Simulation summary

Formula  Symmetry  Case  Functional  Remark  Result
orthorhombic Pb6CdTeO10  C222_1  -  r²SCAN  -  hole mass (along c) 3.1 m_e; hole mass (along a) 4.1 m_e; hole mass (along b) 6.1 m_e
P-6m2 TaN(11-20)/Pna2_1 MgSiN2(010) interface  -  -  r2SCAN+rVV10  -  shortest distance across 1.99 Å; interface dipole 0.16 eV
HgBeTe2  I-42d  interstitial H, in the growth that favours it most  r2SCAN+rVV10 with HSE06 band edges  -  formation energy with Fermi level at valence band top (charge +1) 1.10 eV; formation energy with Fermi level at valence band top (charge 0) 2.48 eV; formation energy with Fermi level at valence band top (charge -1) 2.92 eV
filled skutterudite PrRu4P12  -  -  r²SCAN  -  unscreened plasma energy of free electrons 1.57 eV; lowest plasmon 20.02 eV; interband onset 0.32 eV; sunlight absorbed by an opaque piece 58 %; daylight through a 10 nm film 28 %; mean interband ε2 from 800 to 2500 nm 7.7
Fm-3m Rh(111)/I4/m Ti5Se4(100) interface  -  -  r2SCAN+rVV10  -  work of separation 2.36 J/m²; shortest distance across 2.25 Å; contact potential 1.78 eV
VxTi1−xO2 (x = 0.875)  Pmma  randomly substituted solid solution  r2SCAN+U  The cell didn't keep the structure that is given, since the atoms of one kind of site moved 0.17 Å together, so its values are those of a distorted form  mean lengths of the given structures bonds (V–O) 1.94 Å; mean lengths of the given structures bonds (Ti–O) 1.96 Å
triclinic Si2Se3  P-1  -  r2SCAN+rVV10  -  volume 26.7 Å³ per atom
tetragonal FeRh5Zn2  I4/mmm  -  r²SCAN  -  resistivity times mean free path along worst axis 29.5 ×10⁻¹⁶ Ω m²
rhombohedral NaDyS2  R-3m  calculated at 300 K  r²SCAN  -  median speed (heat carriers along the worst direction) 2.0 km/s; median lifetime (heat carriers along the worst direction) 34 ps
P4/nmm LaOCl(001) on P63/mmc MoSe2(0001)  -  -  r2SCAN+rVV10 with HSE06 band edges  -  valence offset (film less substrate) -2.59 eV; conduction offset (film less substrate) 1.61 eV
rhombohedral SrLaTeSe  R3m  -  r2SCAN+rVV10  -  states at Fermi level with spin-orbit coupling 0.48 per eV per atom
VIr5  Cmmm  -  r²SCAN  -  elastic constant (C44) 262 GPa; elastic constant (C55) 279 GPa; elastic constant (C66) 265 GPa